DFT results

* orthorhombic Cs<sub>2</sub>Se (space group No. 43): r2SCAN meta-GGA cell volume V 1158 Å³, number of atoms in the cell 24
* triclinic Fr<sub>5</sub>SbTe<sub>4</sub> (space group No. 1): r2SCAN+D4 unit cell volume (Z = 1) 605.7 Å³
* monoclinic Ba<sub>2</sub>Sc<sub>2</sub>O<sub>5</sub> (space group No. 12): DFT (PBEsol) conventional cell volume (18 atoms) 291.2 Å³
* orthorhombic WMnRhIr (space group No. 47): r2SCAN meta-GGA unit cell volume (Z = 1) 56.12 Å³
* monoclinic CsCa<sub>2</sub>Nb<sub>3</sub>O<sub>10</sub> (space group No. 14): r2SCAN meta-GGA unit cell volume (Z = 2) 457.0 Å³
* tetragonal V<sub>2</sub>MoRu (space group No. 123): r2SCAN meta-GGA unit-cell volume (Z = 1) 55.08 Å³
* orthorhombic RbF (space group No. 63): r2SCAN+rVV10 cell volume 161.3 Å³, number of formula units Z 4
* orthorhombic MnFe<sub>2</sub>Zn<sub>3</sub> (space group No. 65): PET-OMat-S (machine-learned potential) cell volume V (Z = 2) 155.2 Å³